DFT results

With RPBE+D3, we obtain for a nanosheet of SnTe2 (bilayer, 0° twist, Te over deeper-lying Te) a binding energy per unit area between the two layers of 0.283 J/m².

With PET-OMAD-S+D3(BJ) (machine-learned potential), we obtain for a nanosheet of CdCl2 (bilayer, one layer rotated by 180°, Cl directly above Cl) a binding energy per unit area between the two layers of 0.168 J/m².